Simulation summary

formula & symmetry & method & number of electrons in occupied 5d states per Pt atom & centroid of the occupied Pt 5d PDOS (E$_F$ = 0) [eV] & number of electrons in occupied 5d states per Au atom & centroid of the occupied Au 5d PDOS (E$_F$ = 0) [eV] & number of electrons in occupied 4s states per Ga atom & centroid of the occupied Ga 4s PDOS (E$_F$ = 0) [eV] \\
\hline
AuGaPt$_6$ & P4/mmm, No. 123 & r2SCAN & 9.0 & -3.29 & 9.6 & -4.46 & 1.2 & -7.78 \\